1. orthorhombic CaZrO<sub>3</sub> in Pnma: r²SCAN band edge's slope at 300 K (conduction edge at a fixed lattice) -0.10 meV/K, band edge's zero point shift (conduction edge at a fixed lattice) -205 meV, band edge's shift at 300 K (conduction edge at a fixed lattice) -213 meV
2. AgZn<sub>2</sub>AlS<sub>4</sub> in I-42m: r²SCAN band edge's slope at 300 K (valence edge at a fixed lattice) 0.20 meV/K, band edge's zero point shift (valence edge at a fixed lattice) 72 meV, band edge's shift at 300 K (valence edge at a fixed lattice) 104 meV
3. chalcopyrite ZnSiP<sub>2</sub>: r²SCAN band edge's slope at 300 K (conduction edge at a fixed lattice) -0.17 meV/K, band edge's zero point shift (conduction edge at a fixed lattice) -39 meV, band edge's shift at 300 K (conduction edge at a fixed lattice) -71 meV